DFT results

Q: What does r2SCAN give for La2Ni4AuSi3 [P-4m2]?
A: The conventional cell volume is 167.3 Å³ and the number of formula units Z is 1.

Task: estimate the PBE result for Ga4P2AsSb [R3m].
Answer: conventional cell volume (hexagonal axes) 569.9 Å³ and number of formula units Z 3

Q: What does PET-OMat-S (machine-learned potential) give for ZnGa4 [Ccce]?
A: The conventional cell volume (20 atoms) is 381.3 Å³ and the volume per atom is 19.06 Å³.

Q: What does PET-MAD-S 1.6 (machine-learned potential) give for Cs2TlRhF6 [Fm-3m]?
A: The conventional cell volume is 784.0 Å³, the number of atoms in the cell is 40 and the volume per atom is 19.60 Å³.

Q: What does r2SCAN give for TbRu2CP [Cmcm]?
A: The conventional cell volume is 291.8 Å³ and the number of formula units Z is 4.

Task: estimate the r2SCAN result for Mn4Fe2Ga3 [I4/mmm].
Answer: conventional cell volume (Z = 2) 244.1 Å³ and volume per atom 13.56 Å³

Q: What does PBEsol give for Hg4BeS4Te [Imm2]?
A: The conventional cell volume (20 atoms) is 486.3 Å³ and the volume per atom is 24.32 Å³.

Task: estimate the PBEsol result for PdIn [Pm-3m].
Answer: conventional cell volume 34.30 Å³, number of atoms in the cell 2 and volume per atom 17.15 Å³

Task: estimate the PET-OMAD-S (machine-learned potential) result for ZrTi3O8 [C2/m].
Answer: conventional cell volume 261.3 Å³ and number of formula units Z 2

Task: estimate the r2SCAN+rVV10 result for Li3InTe2I2 [P4/mmm].
Answer: conventional cell volume (Z = 1) 215.7 Å³

Task: estimate the HSE06 result for barium magnesium tetrafluoride (BaMgF4) [Cmcm].
Answer: conventional cell volume 349.6 Å³ and number of formula units Z 4

Task: estimate the TM result for Sr3InO [Pm-3m].
Answer: conventional cell volume 139.4 Å³, number of formula units Z 1 and volume per atom 27.87 Å³

Task: estimate the MS-PBEl result for L12 AuPd3 [Pm-3m].
Answer: conventional cell volume 61.12 Å³, number of formula units Z 1 and volume per atom 15.28 Å³

Task: estimate the PET-MAD-S 1.6 (machine-learned potential) result for KC2N2Br [C2/m].
Answer: conventional cell volume (Z = 2) 293.5 Å³

Q: What does r2SCAN+rVV10 give for KPbCl3 [Pnma]?
A: The conventional cell volume is 558.8 Å³, the number of atoms in the cell is 20 and the volume per atom is 27.94 Å³.

Task: estimate the r2SCAN result for Lu2MoO6 [C2/c].
Answer: conventional cell volume (Z = 8) 877.0 Å³

Task: estimate the MACE-MPA-0 (machine-learned potential) result for CaCu2Sn2 [C2/m].
Answer: conventional cell volume (10 atoms) 218.0 Å³ and volume per atom 21.80 Å³

Q: What does r2SCAN give for Sn(AsO4)(OH) [P-1]?
A: The conventional cell volume (16 atoms) is 199.4 Å³.

Q: What does r2SCAN give for Sr3AlWN5 [P1]?
A: The conventional cell volume is 326.0 Å³ and the number of atoms in the cell is 20.

Q: What does LDA give for rock-salt rubidium fluoride?
A: The conventional cell volume (8 atoms) is 163.1 Å³ and the volume per atom is 20.39 Å³.

Q: What does r2SCAN give for strontium monoaluminate (SrAl2O4) [Pnma]?
A: The conventional cell volume is 284.3 Å³, the number of formula units Z is 4 and the volume per atom is 10.15 Å³.

Task: estimate the r2SCAN result for BaNiPdAs2 [I4/mmm].
Answer: conventional cell volume 423.6 Å³, number of formula units Z 4 and volume per atom 21.18 Å³

Task: estimate the PBEsol+D3(BJ) result for AgLiHgSiSe4 [I-4].
Answer: conventional cell volume 380.2 Å³ and number of atoms in the cell 16

Q: What does r2SCAN give for Mg2NbN3 [Cmc21]?
A: The conventional cell volume (Z = 4) is 315.6 Å³.